{"formula": "monoclinic N2 O3 Y6", "sg": "#12", "xc": "r2SCAN", "mean distance from the Y site to its 5 nearest neighbours [Å]": 2.420}